Simulation summary

CaY3Pd4 (space group P4/mmm, #123) by r2SCAN meta-GGA -> single-crystal elastic constant C11 129 GPa, single-crystal elastic constant C12 66.0 GPa, single-crystal elastic constant C13 61.3 GPa, single-crystal elastic constant C33 130 GPa, single-crystal elastic constant C44 29.4 GPa, single-crystal elastic constant C66 36.5 GPa
CsC2N2I3 (space group Pmmn, #59) by r2SCAN+rVV10 -> single-crystal elastic constant C11 16.0 GPa, single-crystal elastic constant C12 3.2 GPa, single-crystal elastic constant C13 5.8 GPa, single-crystal elastic constant C22 27.8 GPa, single-crystal elastic constant C23 12.6 GPa, single-crystal elastic constant C33 15.8 GPa
α-Li4Zn(PO4)2 by r2SCAN meta-GGA -> single-crystal elastic constant C11 123 GPa, single-crystal elastic constant C12 45.3 GPa, single-crystal elastic constant C13 31.3 GPa, single-crystal elastic constant C22 108 GPa, single-crystal elastic constant C23 40.7 GPa, single-crystal elastic constant C33 122 GPa
CaInSnBi (space group Pmmm, #47) by r2SCAN+rVV10 -> single-crystal elastic constant C44 20.2 GPa, single-crystal elastic constant C55 14.6 GPa, single-crystal elastic constant C66 18.4 GPa
AgAuTe2Se2 (space group P2/c, #13) by r2SCAN+rVV10 -> single-crystal elastic constant C44 17.4 GPa, single-crystal elastic constant C55 26.2 GPa, single-crystal elastic constant C66 24.5 GPa, single-crystal elastic constant C15 -2.3 GPa, single-crystal elastic constant C25 -7.0 GPa, single-crystal elastic constant C35 4.3 GPa
CuPdSe (space group C2/m, #12) by r2SCAN meta-GGA -> single-crystal elastic constant C11 179 GPa, single-crystal elastic constant C12 88.5 GPa, single-crystal elastic constant C13 92.7 GPa, single-crystal elastic constant C22 125 GPa, single-crystal elastic constant C23 85.5 GPa, single-crystal elastic constant C33 97.8 GPa
Bi2ZnCrO6 (space group P1, #1) by r2SCAN+U -> single-crystal elastic constant C45 -7.0 GPa, single-crystal elastic constant C46 4.2 GPa, single-crystal elastic constant C56 -5.3 GPa
Ba3MgGa (space group Cmcm, #63) by r2SCAN+rVV10 -> single-crystal elastic constant C11 35.0 GPa, single-crystal elastic constant C12 9.1 GPa, single-crystal elastic constant C22 22.1 GPa, single-crystal elastic constant C23 9.1 GPa
Hg2SnSiP4 (space group I-4) by r2SCAN meta-GGA -> single-crystal elastic constant C16 0.9 GPa
Sr3Ga4Sn2 (space group C2/m, #12) by r2SCAN meta-GGA -> single-crystal elastic constant C46 -8.2 GPa
ThReB4 (space group Cmmm) by r2SCAN meta-GGA -> single-crystal elastic constant C11 507 GPa, single-crystal elastic constant C12 97.0 GPa, single-crystal elastic constant C13 128 GPa, single-crystal elastic constant C22 512 GPa, single-crystal elastic constant C23 139 GPa, single-crystal elastic constant C33 460 GPa
YP5O14 (space group C2/c) by r2SCAN meta-GGA -> single-crystal elastic constant C46 6.4 GPa
NbIr (space group P21/m) by r2SCAN meta-GGA -> single-crystal elastic constant C11 458 GPa, single-crystal elastic constant C12 153 GPa, single-crystal elastic constant C13 140 GPa, single-crystal elastic constant C22 430 GPa, single-crystal elastic constant C23 211 GPa, single-crystal elastic constant C33 468 GPa
BaPdAl2 (space group Cmcm, #63) by r2SCAN meta-GGA -> single-crystal elastic constant C11 127 GPa, single-crystal elastic constant C12 29.3 GPa, single-crystal elastic constant C13 41.5 GPa, single-crystal elastic constant C22 72.9 GPa, single-crystal elastic constant C23 33.2 GPa, single-crystal elastic constant C33 101 GPa
SrMg5Pd2 (space group Immm, #71) by r2SCAN meta-GGA -> single-crystal elastic constant C11 62.7 GPa, single-crystal elastic constant C12 35.9 GPa, single-crystal elastic constant C13 34.2 GPa, single-crystal elastic constant C22 87.0 GPa, single-crystal elastic constant C23 31.8 GPa, single-crystal elastic constant C33 62.4 GPa
FeNi4Pt4 (space group I4/mmm, #139) by r2SCAN meta-GGA -> single-crystal elastic constant C11 354 GPa, single-crystal elastic constant C12 147 GPa, single-crystal elastic constant C13 190 GPa, single-crystal elastic constant C33 300 GPa, single-crystal elastic constant C44 115 GPa, single-crystal elastic constant C66 65.4 GPa
Ti3Ta2Al3 (space group Immm, #71) by r2SCAN meta-GGA -> single-crystal elastic constant C44 106 GPa, single-crystal elastic constant C55 78.2 GPa, single-crystal elastic constant C66 135 GPa
orthopyroxene ZnSiO3 by r2SCAN meta-GGA -> single-crystal elastic constant C11 175 GPa, single-crystal elastic constant C12 20.2 GPa, single-crystal elastic constant C13 27.7 GPa, single-crystal elastic constant C22 151 GPa, single-crystal elastic constant C23 41.4 GPa, single-crystal elastic constant C33 94.8 GPa
Ba2FeMoO6 (space group Immm, #71) by r2SCAN+U (remark: elastically unstable) -> single-crystal elastic constant C44 83.4 GPa, single-crystal elastic constant C55 64.1 GPa, single-crystal elastic constant C66 -24.1 GPa
CrSn(SO4)2 (space group C2/m) by r2SCAN+U -> single-crystal elastic constant C11 68.5 GPa, single-crystal elastic constant C12 35.8 GPa, single-crystal elastic constant C13 36.6 GPa, single-crystal elastic constant C22 161 GPa, single-crystal elastic constant C23 66.7 GPa, single-crystal elastic constant C33 104 GPa
AuS (space group C2/m, #12) by r2SCAN+rVV10 -> single-crystal elastic constant C11 35.1 GPa, single-crystal elastic constant C12 17.8 GPa, single-crystal elastic constant C13 28.3 GPa, single-crystal elastic constant C22 124 GPa, single-crystal elastic constant C23 28.8 GPa, single-crystal elastic constant C33 51.7 GPa
CsS2O4 (space group P21/c, #14) by r2SCAN meta-GGA -> single-crystal elastic constant C44 4.1 GPa, single-crystal elastic constant C55 6.4 GPa, single-crystal elastic constant C66 7.3 GPa, single-crystal elastic constant C15 3.2 GPa, single-crystal elastic constant C25 0.4 GPa, single-crystal elastic constant C35 -1.0 GPa
C10H6N2O2 (space group P-1, #2) by r2SCAN+rVV10 -> single-crystal elastic constant C24 4.2 GPa, single-crystal elastic constant C25 -6.3 GPa, single-crystal elastic constant C26 2.4 GPa, single-crystal elastic constant C34 5.5 GPa, single-crystal elastic constant C35 -5.6 GPa, single-crystal elastic constant C36 -1.6 GPa
Y2SiO4Se (space group Pbcm, #57) by r2SCAN meta-GGA -> single-crystal elastic constant C11 208 GPa, single-crystal elastic constant C12 79.1 GPa, single-crystal elastic constant C13 57.4 GPa, single-crystal elastic constant C22 228 GPa, single-crystal elastic constant C23 67.0 GPa, single-crystal elastic constant C33 215 GPa